- Pd2CuSn2 in P-3m1: PET-OMat-S (machine-learned potential) conventional cell volume 95.09 Å³, number of formula units Z 1
- monoclinic Be1 Cd1 S3 Zn1 in Cm: DFT-HSE06 conventional cell volume (12 atoms) 236.5 Å³
- FrAu2CuSe2 in C2/m: DFT-PBEsol conventional cell volume (12 atoms) 368.6 Å³
- orthorhombic Al1 Li3 S3 in Cmc2₁: r²SCAN+rVV10 conventional cell volume (Z = 4) 500.9 Å³, volume per atom 17.89 Å³